Computed values

Within r2SCANh, Zn₃Si₂P₆H₄ (space group I4̄2d) is found to have a theoretical band gap of 2.75 eV. Within PET-MAD-S 1.6 (machine-learned potential), SrMgAg5 (space group I-4m2) (remark: without LO-TO splitting) is found to have a highest zone-center phonon of 258 cm⁻¹.